Computed values

Within r²SCAN+U, Mn2 O6 Ti1 [No. 12] is found to have a volume of the unit cell (Z = 2) of 183.8 Å³.
Cu1 Rh1 Sn1 Ti1 [No. 216] was studied in PET-OMat-S (machine-learned potential), where its unit cell volume (Z = 4) equals 250.9 Å³.
Be1 Te5 Zn4 [No. 119] was studied in DFT (PBEsol), where its unit cell volume equals 533.7 Å³ and its number of atoms in the cell equals 20.
Hf3 O8 Zr1 [No. 111] was studied in DFT (PBEsol), where its volume of the conventional unit cell equals 131.3 Å³ and its number of formula units Z equals 1.
Au1 Zn2 Zr1 [No. 225] was studied in r2SCAN meta-GGA, where its volume of the conventional unit cell equals 262.9 Å³ and its number of atoms in the cell equals 16.
Rb3LaI6 [C2/m] was studied in SevenNet-0 (machine-learned potential), where its conventional cell volume equals 1092 Å³, its number of atoms in the cell equals 20 and its volume per atom equals 54.60 Å³.
Within r2SCAN meta-GGA, LiCl2 [P-1] (remark: doubtful: it relaxed to a cell whose proportions differ from the given one's by over 8%) is found to have a cell volume V of 142.5 Å³ and a number of atoms in the cell of 6.
Within r2SCAN meta-GGA, Gd2 In1 [No. 194] is found to have a volume of the conventional unit cell (6 atoms) of 172.9 Å³ and a volume per atom of 28.82 Å³.
Within r2SCAN meta-GGA, Cu2Pt2Ru3IrO16 [Imm2] is found to have a unit cell volume (Z = 2) of 499.7 Å³ and a volume per atom of 10.41 Å³.
Within MACE-MPA-0 (machine-learned potential), Hg1 S2 Te3 Zn4 [No. 8] is found to have a conventional cell volume of 538.6 Å³ and a number of atoms in the cell of 20.
Within mBEEF, Al1 Bi1 Cd1 Te1 [No. 160] is found to have a cell volume (hexagonal axes) of 402.4 Å³ and a number of formula units Z of 3.
Within DFT (PBEsol), Nb1 Ru4 V1 Zn2 [No. 123] is found to have a volume of the unit cell (Z = 1) of 109.8 Å³.
Within MS-B86bl, SrHg2Al2 [Fmmm] is found to have a unit cell volume of 473.5 Å³, a number of atoms in the cell of 20 and a volume per atom of 23.67 Å³.
Within SevenNet-l3i5 (machine-learned potential), Al3 As1 B1 Sb3 [No. 160] is found to have a unit cell volume (hexagonal axes) of 616.0 Å³, a number of atoms in the cell of 24 and a volume per atom of 25.67 Å³.
Sc2 Se1 Si1 [No. 63] was studied in r²SCAN+rVV10, where its unit cell volume (Z = 4) equals 304.0 Å³.
Within PBEsol+D3(BJ), cinnabar-type HgSe is found to have a unit cell volume of 142.9 Å³, a number of atoms in the cell of 6 and a volume per atom of 23.82 Å³.